First-principles data

compound	space group	method	nearest neighbours (Cr–Br) [Å]	nearest neighbours (Rb–Br) [Å]	nearest neighbours (Cs–Br) [Å]
Cs3RbCr2Br9	P-3m1	r²SCAN+U+rVV10	2.52	3.20	3.76